Computed values

r²SCAN run on coesite (SiO2), -1% biaxial strain in the (010) plane finished: longest Si–neighbour distance in the first coordination sphere = 1.624 Å, out-of-plane strain normal to (010) = 0.452 %